r2SCAN+rVV10 gives the Ca-La-Bi compound Ca3LaBi3 [#198] a main component Vzz of the EFG tensor at La of -3.14 ×10²¹ V/m², a quadrupole asymmetry parameter for lanthanum of 0.00, an unsigned quadrupole coupling constant (QCC) of La of 15.7 MHz, a highest ν_NQR(La) of 3.35 MHz, a main component Vzz of the EFG tensor at Bi of 16.4 ×10²¹ V/m² and a quadrupole asymmetry parameter for bismuth of 0.86.
DFT (r2SCAN) gives hafnium niobium carbide (HfNb5C6) [#12] a main component Vzz of the EFG tensor at Hf of -1.43 ×10²¹ V/m², a quadrupole asymmetry parameter for hafnium of 0.08, an unsigned quadrupole coupling constant (QCC) of Hf of 116 MHz and a highest ν_NQR(Hf) of 24.9 MHz.
DFT (r2SCAN) predicts that sodium cerium tungsten nitride (Na2CeWN4) [#31] has a main component Vzz of the EFG tensor at W of 29.7 ×10²¹ V/m² and a quadrupole asymmetry parameter for tungsten of 0.44.
DFT (r2SCAN) predicts that strontium iridium tin antimonide (Sr2Ir4SnSb3) [#115] has a main component Vzz of the EFG tensor at Sr of 2.23 ×10²¹ V/m², a quadrupole asymmetry parameter for strontium of 0.38, an unsigned quadrupole coupling constant (QCC) of Sr of 16.4 MHz, a highest ν_NQR(Sr) of 2.70 MHz, a main component Vzz of the EFG tensor at Sn of -12.9 ×10²¹ V/m² and a quadrupole asymmetry parameter for tin of 0.00.
DFT (r2SCAN) gives Ba3Pb2B3O9Br [#20] a main component Vzz of the EFG tensor at Pb of -22.5 ×10²¹ V/m², a quadrupole asymmetry parameter for lead of 0.51, a main component Vzz of the EFG tensor at Br of 3.06 ×10²¹ V/m², a quadrupole asymmetry parameter for bromine of 0.75, an unsigned quadrupole coupling constant (QCC) of Br of 22.9 MHz and a highest ν_NQR(Br) of 12.5 MHz.
r2SCAN+rVV10 gives CoGeTe3 [R-3] a main component Vzz of the EFG tensor at Co of 0.013 ×10²¹ V/m², a quadrupole asymmetry parameter for cobalt of 0.00, an unsigned quadrupole coupling constant (QCC) of Co of 0.132 MHz, a highest ν_NQR(Co) of 0.028 MHz, a main component Vzz of the EFG tensor at Ge of -7.13 ×10²¹ V/m² and a quadrupole asymmetry parameter for germanium of 0.00.
DFT (r2SCAN) predicts that La2Ni3IrSb4 [P-4m2] has a main component Vzz of the EFG tensor at La of 1.77 ×10²¹ V/m², a quadrupole asymmetry parameter for lanthanum of 0.57, an unsigned quadrupole coupling constant (QCC) of La of 8.81 MHz and a highest ν_NQR(La) of 1.82 MHz.
DFT (r2SCAN) predicts that the Ca-Mg-Zn compound Ca2MgZn2 [#15] has a main component Vzz of the EFG tensor at Ca of 1.47 ×10²¹ V/m², a quadrupole asymmetry parameter for calcium of 0.72, an unsigned quadrupole coupling constant (QCC) of Ca of 1.45 MHz, a highest ν_NQR(Ca) of 0.294 MHz, a main component Vzz of the EFG tensor at Mg of -0.59 ×10²¹ V/m² and a quadrupole asymmetry parameter for magnesium of 0.94.
DFT (r2SCAN) predicts that the Ti-Ta-Nb compound TiTa4Nb [#164] has a main component Vzz of the EFG tensor at Ti of 0.79 ×10²¹ V/m², a quadrupole asymmetry parameter for titanium of 0.00, an unsigned quadrupole coupling constant (QCC) of Ti of 4.71 MHz, a highest ν_NQR(Ti) of 1.01 MHz, a main component Vzz of the EFG tensor at Nb of 0.48 ×10²¹ V/m² and a quadrupole asymmetry parameter for niobium of 0.00.
r2SCAN+rVV10 predicts that rubidium iron telluride (RbFeTe2) [#15] has a main component Vzz of the EFG tensor at Te of -15.6 ×10²¹ V/m² and a quadrupole asymmetry parameter for tellurium of 0.54.
r2SCAN+U gives rubidium chromium molybdenum fluoride (Rb2Cr3MoF12) [#12] a main component Vzz of the EFG tensor at Rb of -4.20 ×10²¹ V/m², a quadrupole asymmetry parameter for rubidium of 0.37, an unsigned quadrupole coupling constant (QCC) of Rb of 13.5 MHz, a highest ν_NQR(Rb) of 6.93 MHz, a main component Vzz of the EFG tensor at Mo of -8.33 ×10²¹ V/m² and a quadrupole asymmetry parameter for molybdenum of 0.71.
r2SCAN+rVV10 predicts that ordered ZrBr1.5Cl1.5 [#6] has a main component Vzz of the EFG tensor at Zr of -13.3 ×10²¹ V/m², a quadrupole asymmetry parameter for zirconium of 0.10, an unsigned quadrupole coupling constant (QCC) of Zr of 56.7 MHz and a highest ν_NQR(Zr) of 17.0 MHz.
r2SCAN+rVV10 predicts that CsCaBi [P4/nmm] has a main component Vzz of the EFG tensor at Cs of -0.39 ×10²¹ V/m², a quadrupole asymmetry parameter for cesium of 0.00, an unsigned quadrupole coupling constant (QCC) of Cs of 0.032 MHz, a highest ν_NQR(Cs) of 0.007 MHz, a main component Vzz of the EFG tensor at Ca of 1.60 ×10²¹ V/m² and a quadrupole asymmetry parameter for calcium of 0.00.
DFT (r2SCAN) gives Fe2ScBP [#107] a main component Vzz of the EFG tensor at B of 0.19 ×10²¹ V/m², a quadrupole asymmetry parameter for boron of 0.00, an unsigned quadrupole coupling constant (QCC) of B of 0.191 MHz, a highest ν_NQR(B) of 0.095 MHz, a main component Vzz of the EFG tensor at P of 1.76 ×10²¹ V/m² and a quadrupole asymmetry parameter for phosphorus of 0.00.
DFT (r2SCAN) gives potassium cerium beryllium hydride (KCeBe2H8) [#166] a main component Vzz of the EFG tensor at K of 0.005 ×10²¹ V/m², a quadrupole asymmetry parameter for potassium of 0.10, an unsigned quadrupole coupling constant (QCC) of K of 0.0079 MHz, a highest ν_NQR(K) of 0.004 MHz, a main component Vzz of the EFG tensor at Be of 0.39 ×10²¹ V/m² and a quadrupole asymmetry parameter for beryllium of 0.00.
DFT (r2SCAN) gives KRaYB2O6 [#160] a main component Vzz of the EFG tensor at K of 4.04 ×10²¹ V/m², a quadrupole asymmetry parameter for potassium of 0.00, an unsigned quadrupole coupling constant (QCC) of K of 5.88 MHz, a highest ν_NQR(K) of 2.94 MHz, a main component Vzz of the EFG tensor at Ra of 25.5 ×10²¹ V/m² and a quadrupole asymmetry parameter for radium of 0.00.